According to r2SCAN+rVV10, HgCd2S3 (Cc) has a Fröhlich coupling α of the electrons of 0.52, a binding of the electrons' large polaron of 14.7 meV, a mass of the electrons' large polaron of 0.115 mₑ, a Fröhlich coupling α of the holes of 1.34, a binding of the holes' large polaron of 38.21 meV and a mass of the holes' large polaron of 1.012 mₑ.